Ba2CaSbO6 (R-3) | DFT (r2SCAN) | DOS at the Fermi level 0.54 per eV per atom
FeGeO3 (Pmma), on the lattice of CuGeO3 | HLE17 | total magnetic moment per atom 0.80 μB per atom
CsTl2BS3 (P21/m) | hybrid DFT (HSE06) | calculated lowest direct bandgap 2.53 eV | calculated Eg (with SOC) 2.29 eV | calculated smallest direct gap including spin–orbit coupling (SOC) 2.31 eV
RhPt5Zn4 (P4/mmm) | DFT (r2SCAN) | μ_0M_s 0.14 T | spin polarization P at the Fermi energy -15 %
Sc4ZrAl5 (P4/mmm) | DFT (r2SCAN) | hyperbolic bandwidth 0.00 eV | mean interband ε″ (800–2500 nm) 25
LaAlSn (P-6m2) | DFT (r2SCAN) | plasma frequency 1.84 eV | √⟨v_F²⟩ 4.49 ×10⁵ m/s | product of resistivity and mean free path 74.3 ×10⁻¹⁶ Ω m² | lowest free-carrier plasma energy 1.64 eV | Drude plasma energy (maximum over directions) 1.93 eV | resistivity × MFP along the best axis 70.6 ×10⁻¹⁶ Ω m²
MnAl2Se2S2 (C2) | r2SCAN + SOC | anisotropy constant K 0.021 MJ/m³ | E_MAE 0.022 meV per magnetic atom
KAgMgF4 (I4mm) | DFT (r2SCAN) | me* 0.64 mₑ
Ba3Sc2TeO9 (P63mc), electrons as charge carriers | r2SCAN + SOC | thermoelectric power at 300 K and a carrier density of 1e+18 cm⁻³ -480 uV/K | thermoelectric power at 300 K and a carrier density of 1e+19 cm⁻³ -285 uV/K | thermoelectric power at 300 K and a carrier density of 1e+20 cm⁻³ -112 uV/K
Bi2MgO6 (P42/mnm), interstitial H atom | DD-RSH-CAM | (1+/0) level relative to the valence band maximum 1.82 eV | (1+/0) level's depth below the conduction band minimum 0.01 eV
MgCd2S3 (Imm2), Al on Mg's site, in the growth that favours it most | r2SCAN with HSE06 band edges | formation energy (EF = Eg/2) -0.71 eV
Sc4NS3 (Cmmm) | DFT (r2SCAN) | compression modulus 119 GPa
Y2Se3 (Fddd), 600 K | r2SCAN+rVV10 | heat-carrier mean free path (median) 28 nm | median group velocity of heat-carrying phonons 2.1 km/s | median heat-carrier lifetime 11 ps
cubic Ti2C, Y substituting for Ti, site fraction 1/32 | DFT-PBEsol | energy of substitution 1.60 eV
ordered Sr0.8Ca0.2O (R-3m) | hybrid DFT (HSE06) | calculated electronic band gap 4.82 eV
Ni6GeSe2 (I4mm) | DFT (r2SCAN) | μ_0M_s 0.011 T | spin polarization P at the Fermi energy 19 %
Cu5Au7(30-1) surface (C2/m) | DFT (r2SCAN) | γ_surf 1.09 J m-2
columbite-type MgNb2O6(100)/orthorhombic LaYO3(110) stack | r2SCAN+rVV10 with HSE06 band edges | valence band offset Ev(MgNb2O6) − Ev(LaYO3) -1.09 eV | conduction band offset Ec(MgNb2O6) − Ec(LaYO3) -2.26 eV
TaVO5 (Pnma), Ir substituting for V, 1 in 4 | DFT (r2SCAN) | a-axis lattice constant 11.85 Å | unit-cell parameter b 5.615 Å | length of lattice vector c 6.900 Å | doped-site bond distance d_avg, averaged over the 4 nearest neighbours 1.820 Å | volume change per atom -0.430 %
NaH6TeO6F (R3) | r2SCAN+rVV10 | me* 0.71 mₑ
cubic CoSe2 (Pa-3) | r2SCAN+rVV10 | formation energy -0.36 eV/atom [observed: formation enthalpy = -105.5 kJ/mol (298.15 K, selected mean of calorimetric and electrochemical cell values)]
C11H8BrN3O (P-1) | r2SCAN+rVV10 | energy separation ΔE to the next valence band 0.05 eV
GaNb4Te8 (R3m) | r2SCAN+rVV10 | Ga 4s PDOS per atom integrated over occupied states 1.2 | Ga 4s-band center vs. VBM (occupied states) -7.09 eV | Ga 4p PDOS per atom integrated over occupied states 1.9 | Nb 4d PDOS per atom integrated over occupied states 4.3 | Nb 4d-band center vs. VBM (occupied states) -2.05 eV | Te 5s PDOS per atom integrated over occupied states 1.7
Ta5W5Mo2 (C2/m) | DFT (r2SCAN) | unscreened Drude plasma energy 6.00 eV | lowest of the three principal unscreened plasma energies 5.75 eV | localized surface plasmon resonance quality factor −ε1/ε2 at 633 nm 0.08 | fraction of incident sunlight absorbed by an opaque specimen 36 % | light transmittance τv of a 10 nm layer 21 % | hyperbolic bandwidth 0.00 eV